compound, symmetry, case, method, remark, result
tetragonal Al6 As5 Sb1, "P-4m2, #115", at 3 GPa, DFT (r2SCAN), -, minimum optical phonon frequency ω_min at the Γ point (imaginary modes negative) 57.67 cm^-1; directionally averaged lattice thermal conductivity κ_L at 300 K 48.82 W m-1 K-1; 300 K lattice thermal conductivity (LTC) transverse to the c axis 56.18 W m-1 K-1; lattice thermal conductivity κ_L along c at 300 K 34.08 W m-1 K-1; orientation-averaged phonon thermal conductivity at 300 K for isotopically pure material 49.22 W m-1 K-1
orthorhombic Cd3 S1 Te2, "Imm2, #44", -1% (001) biaxial strain, AM05, -, minimum optical phonon frequency ω_min at the Γ point (imaginary modes negative) 33.99 cm^-1
orthorhombic intermetallic TaNb2Cr2Mo, "Cmmm, #65", +1.2% (010) biaxial strain, DFT (r2SCAN), -, minimum optical phonon frequency ω_min at the Γ point (imaginary modes negative) 63.43 cm^-1
orthorhombic Al4 As1 P3, "Amm2, #38", -3% (010) biaxial strain, DFT (PBEsol), -, minimum optical phonon frequency ω_min at the Γ point (imaginary modes negative) 75.53 cm^-1; directionally averaged lattice thermal conductivity κ_L at 300 K 42.11 W m-1 K-1; orientation-averaged phonon thermal conductivity at 300 K for isotopically pure material 42.11 W m-1 K-1
cubic intermetallic LuNi4Au, "F-43m, #216", -, MACE-MPA-0 (machine-learned potential), -, minimum optical phonon frequency ω_min at the Γ point (imaginary modes negative) 92.98 cm^-1
cubic intermetallic YNi4Cu, "F-43m, #216", -, DFT (LDA), -, minimum optical phonon frequency ω_min at the Γ point (imaginary modes negative) 115.5 cm^-1
trigonal NbGaF6 (niobium gallium fluoride), "P312, #149", "+1.6% biaxial strain in (0001), no Poisson relaxation", DFT (r2SCAN), doubtful: it relaxed to a cell whose proportions differ from the given one's by over 8%, minimum optical phonon frequency ω_min at the Γ point (imaginary modes negative) -58.38 cm^-1; direction-averaged optical dielectric constant 2.466; polarization-averaged long-wavelength refractive index 1.571; birefringence Δn (n_e − n_o) 0.063
monoclinic Ni4AgSb (nickel silver antimonide), "C2/m, #12", -, DFT (r2SCAN), -, minimum optical phonon frequency ω_min at the Γ point (imaginary modes negative) 40.81 cm^-1
rhombohedral C1 P1 Sc2, "R-3m, #166", -, DFT (PBEsol), -, minimum optical phonon frequency ω_min at the Γ point (imaginary modes negative) 212.2 cm^-1
hexagonal TiIrGe (titanium iridium germanide), "P-6m2, #187", -1.5% [0001] uniaxial strain, PET-OMat-S (machine-learned potential), -, minimum optical phonon frequency ω_min at the Γ point (imaginary modes negative) 101.8 cm^-1
Al8P5Sb3, Pm, "+2.25% biaxial strain in the (010) plane, other dimensions held", DFT (r2SCAN), -, minimum optical phonon frequency ω_min at the Γ point (imaginary modes negative) 53.09 cm^-1
AuAg4, I4/m, at 2.5 GPa, hybrid DFT (HSE06), -, minimum optical phonon frequency ω_min at the Γ point (imaginary modes negative) 89.16 cm^-1